{"compound": "Yb2Sn", "space_group": "P63/mmc", "method": "r2SCAN", "modulus of rigidity [GPa]": 29.5, "elastic modulus (E) [GPa]": 72.7, "transverse contraction ratio": 0.23, "ρ_calc [g/cm3]": 9.19, "hydrostatic bulk modulus [GPa]": 44.2, "universal anisotropy index A^U": 0.27}
{"compound": "HfCrCuS₄", "space_group": "P2₁/m, monoclinic", "method": "r2SCAN", "average volume per atom [A^3/atom]": 19.4}
{"compound": "Co₄As₃S₅", "space_group": "R3, rhombohedral", "method": "r2SCAN", "ρλ figure of merit along the worst transport axis [×10⁻¹⁶ Ω m²]": 67.0, "degree of spin polarization of the current [%]": 100}
{"compound": "CmBr₂F", "space_group": "R3m, rhombohedral", "method": "r²SCAN+rVV10", "⟨V_Bader⟩(Cm) [Å³]": 18.0, "average Bader volume of Br [Å³]": 35.6, "average Bader volume of F [Å³]": 11.2}
{"compound": "NiCsO₂", "space_group": "I4̄2d, tetragonal", "method": "HSE06", "formation energy from the elements [eV atom⁻¹]": -1.17}
{"compound": "ZnCd₄STe₄", "space_group": "R3m, rhombohedral", "method": "LDA", "computed direct gap E_g,dir [eV]": 0.250}
{"compound": "Mn₂ZnO₄", "space_group": "I4₁/amd, tetragonal", "method": "HSE06+D3", "computed direct gap E_g^dir [eV]": 3.14, "expt.": "band gap = 1.7 eV (spinel, p-type)"}
{"compound": "Ba5BiI5", "space_group": "C2/m", "method": "r²SCAN+rVV10", "average volume per atom [A^3/atom]": 45.9}